Formula  Symmetry  System  Theory  E_form [eV]
rhombohedral Sc2GeSe  R-3m, No. 166  neutral boron interstitial (B_i), 28-atom supercell, referenced to the pure elements  PET-MAD-S 1.6 (machine-learned potential)  0.6
Cd5In2Te8  I-4m2  neutral Te vacancy, Te-rich  r2SCAN+rVV10  2.1